Calculated properties

Calculations on Y₃NiIr (C2/m) with r2SCAN yield a volume-normalized absorption cross section of a small nanosphere in water (400–700 nm) of 17 μm²/μm³ and a volume-normalized absorption cross section of a small nanosphere in water (700–1350 nm) of 6.0 μm²/μm³.
With r2SCAN, we obtain for the (100) surface of AgAsS (Pnma) (remark: on (100), N next to Ag, H to S) a r2SCAN activation energy for dissociation of adsorbed NH₃ of 2.41 eV, a dissociative adsorption barrier of gas-phase NH₃ (r2SCAN) of 1.77 eV, a r2SCAN final-state (FS) energy of NH₃ split into neighbouring adsorbates of 1.01 eV and a r2SCAN saddle-point energy for NH₃ dissociation of 1.774 eV.
With HSE06+SOC, we obtain for holes in Rb2SrP2O7 (C2/c) (remark: The holes are so heavy that they may hop rather than move in bands, which the calculation assumes) a thermoelectric power (TEP) at 600 K with doping of 1e+18 per cubic centimetre of 791 μV K⁻¹, a thermoelectric power (TEP) at 600 K with doping of 1e+19 per cubic centimetre of 592 μV K⁻¹, a thermoelectric power (TEP) at 600 K with doping of 1e+20 per cubic centimetre of 394 μV K⁻¹ and a thermoelectric power (TEP) at 600 K with doping of 1e+21 per cubic centimetre of 201 μV K⁻¹.
Calculations on the (010) surface of Cd3Se2Te (Imm2) (6.6 Å film) with PBEsol yield a surface ionisation energy of 5.28 eV.
Calculations on p-type conduction in tetragonal Rb₂KScF₆ with r2SCAN+SOC (remark: The holes are so heavy that they may hop rather than move in bands, which the calculation assumes) yield a maximum power factor per unit relaxation time (PF/τ) at 300 K of 5.5 ×10¹⁰ W/(m K² s), a maximum power factor per unit relaxation time (PF/τ) at 600 K of 6.3 ×10¹⁰ W/(m K² s) and a maximum power factor per unit relaxation time (PF/τ) at 900 K of 6.5 ×10¹⁰ W/(m K² s).
Calculations on O vacancy in K2UO4 (I4/mmm) (site 4e at 0 0 0.15) with r2SCAN with HSE06 band edges (remark: further charges may be stable) yield an unpaired-spin count for q = +2 of 0.00, an unpaired-spin count for q = +1 of 1 and an unpaired-spin count for q = 0 of 2.
With r2SCAN+rVV10, we obtain for MgGa₂Te₄ (R3̄m) a phonon free energy at 50 K of 23 meV atom⁻¹, a phonon free energy at 100 K of 17 meV atom⁻¹, a phonon free energy at 200 K of -9 meV atom⁻¹, a phonon free energy at 298 K of -47 meV atom⁻¹, a phonon free energy at 600 K of -205 meV atom⁻¹ and a phonon free energy at 1000 K of -475 meV atom⁻¹.
Calculations on Mn2CoB2 (P4/mbm) with r2SCAN yield an interband ε_2 at 0.5 eV of 93, an interband ε_2 at 0.75 eV of 50, an interband ε_2 at 1 eV of 33, an interband ε_2 at 1.25 eV of 29, an interband ε_2 at 1.5 eV of 25 and an interband ε_2 at 2 eV of 20.